Computed values

At the DFT (PBEsol) level, CaSnCd2O4 (space group P1) shows a mean atomic volume of 16.9 Å3/atom.

At the r²SCAN + spin-orbit coupling level, AgCu2VSe4 (space group P-42m) shows an Eg (r2SCAN+SOC) of 0.84 eV.